DFT results

Y6In5Sn (Immm) | r2SCAN | density of states at the Fermi energy: 0.47 per eV per atom
indium gallium zinc oxide (Cmcm, No. 63), electrons | HSE06 with spin–orbit coupling | Seebeck coefficient (1e+18 cm⁻³ doping, 900 K): -456 uV/K | Seebeck coefficient (1e+19 cm⁻³ doping, 900 K): -262 uV/K | Seebeck coefficient (1e+20 cm⁻³ doping, 900 K): -100 uV/K
TlH2PO4 (P21/c) | r2SCAN shifted to the HSE06 gap | long-wavelength refractive index: 1.74 | high-frequency relative permittivity: 3.01 | real refractive index (589 nm): 1.76 | long-wavelength birefringence: 0.006 | refractive-index anisotropy at 589 nm: 0.007 | Vd: 41
HfVSe2Te2 (P-3m1, No. 164) | LDA | calculated Eg: 0.0 eV
sodium hexachloromolybdate(III) (P-31c, No. 163) | r2SCAN+U+rVV10 | average on-site IFC (Na): 37 N/m | average on-site IFC (Mo): 251 N/m | average on-site IFC (Cl): 72 N/m
YPd3Ga4 (P4/mmm, No. 123) | r2SCAN | average QTAIM charge of Y: 1.81 e | average QTAIM charge of Pd: -1.10 e | average QTAIM charge of Ga: 0.37 e
LiBO2 (I-42d), Mn on Li's site | r2SCAN with HSE06 band edges (remark: further charges may be stable) | (2−/0) transition level above the valence band: 7.50 eV | (2−/0) transition level below the conduction band: 1.71 eV | (3−/2−) triple acceptor level above the valence band: 8.25 eV | (3−/2−) triple acceptor level below the conduction band: 0.96 eV | (4−/3−) transition level above the valence band: 8.50 eV | (4−/3−) transition level below the conduction band: 0.72 eV
FeNi14Si (P4/mmm), neutral Ni vacancy (site 4 of 5), 32-atom cell, from the pure elements | r2SCAN+rVV10 (remark: doubtful: it includes the strain energy of another functional's geometry) | energy of formation: 1.4 eV